Q: What does r²SCAN give for Nb3Sn deposited on AlGaN2(0001)?
A: The interface energy is 0.72 J/m².

Q: What does r2SCAN+rVV10 give for C16H14ClNO4 [P-1, No. 2]?
A: The hole mass (at 29° from [011]) is 8.7 m_e and the hole mass (at 17° from [11−1]) is 19 m_e.

Task: estimate the r²SCAN result for Sc2ZrNiAu2Al3 [Amm2, No. 38].
Answer: interband ε2 (0.5 eV) 52, interband ε2 (0.75 eV) 36, interband ε2 (1 eV) 35, interband ε2 (1.25 eV) 31, interband ε2 (1.5 eV) 25 and interband ε2 (2 eV) 19

Task: estimate the r²SCAN result for K3LiPu2O9 [P-3m1, No. 164].
Answer: volume 14.5 Å³/atom

Task: estimate the r²SCAN result for NbVPd6 [P-6m2] (remark: without LO-TO splitting).
Answer: top optical phonon 230 cm-1

Q: What does LDA give for Zn2CdS2Se [Cmc21, No. 36]?
A: The energy of formation is -0.75 eV/atom.

Task: estimate the r2SCAN+rVV10 result for C9H6FNO3S [P-1].
Answer: electrons per atom (filled shells, N 2p) 3.2, band centre from the valence band top (filled shells, N 2p) -3.52 eV, electrons per atom (filled shells, S 3p) 1.3, band centre from the valence band top (filled shells, S 3p) -7.90 eV, electrons per atom (filled shells, F 2p) 5.2 and band centre from the valence band top (filled shells, F 2p) -6.70 eV

Task: estimate the r2SCANh result for YAlO3 [P21/m].
Answer: computed band gap 5.75 eV

Task: estimate the PBEsol result for Ba3Sr3P3ICl2 [Cm, No. 8] (-3.6% (001) biaxial strain) (remark: without LO-TO splitting).
Answer: top optical phonon 262 cm-1

Q: What does r2SCAN+SOC give for Ag2HgGeTe2Se2 [C2] (remark: The undoped crystal's own electrons and holes change the coefficient by 10 μV/K or more up to 10¹⁸ per cm³ at 300 K, up to 10¹⁹ at 600 K and up to 10²⁰ at 900 K, and the second set's often at heavier doping and lower temperature too. Those values, of which some even have their sign reversed, hang on the gap, and on giving electrons and holes the same relaxation time. r2SCAN usually makes a gap too narrow. HSE06 gives these bands a gap of 0.46 eV)?
A: The undoped Seebeck coefficient (best conducting, 300 K) is -114 μV/K, the undoped Seebeck coefficient (best conducting, 600 K) is -83 μV/K, the undoped Seebeck coefficient (best conducting, 900 K) is -81 μV/K, the undoped Seebeck coefficient (second, 300 K) is -198 μV/K, the undoped Seebeck coefficient (second, 600 K) is -121 μV/K and the undoped Seebeck coefficient (second, 900 K) is -116 μV/K.

Q: What does r²SCAN give for NbW6Mo5 [Immm, No. 71]?
A: The nearest neighbours (W–Mo) is 2.72 Å and the nearest neighbours (Nb–W) is 2.75 Å.

Q: What does r2SCAN+rVV10 with HSE06 band edges give for a Fe_Zn center in Zn3BeTe4 [I-42m, No. 121] (Wyckoff site 2a, x = 0, y = 0, z = 0)?
A: The zero phonon line (hole capture at charge -1) is 1.56 eV, the relaxation energy (hole capture at charge -1) is 0.10 eV, the emission peak if radiative (hole capture at charge -1) is 1.45 eV and the emission width at 300 K (hole capture at charge -1) is 0.17 eV.

Task: estimate the PBEsol result for Ir3GaC [Pm-3m, No. 221].
Answer: energy of formation 0.34 eV/atom

Q: What does PET-OMAD-S (machine-learned potential) give for AuGeAs2 [C2/m, No. 12] (external pressure of 10 GPa)?
A: The lowest optical phonon at the zone centre (negative if imaginary) is 54.23 cm⁻¹.

Q: What does a dielectric-dependent hybrid+SOC give for the interface of NaSbO3 with BiAlO3, strained to La0.5Y0.5AlO3 (001)?
A: The hole barrier from the first layer into the second is -1.87 eV, the computed first layer's gap is 4.31 eV and the computed second layer's gap is 3.20 eV.

Task: estimate the r²SCAN result for the Sr_Hf–Y_Hf center in baddeleyite-type HfO2 (remark: the host may rearrange around Sr_Hf–Y_Hf(-1)).
Answer: transition level above valence band (-1/-3) 0.79 eV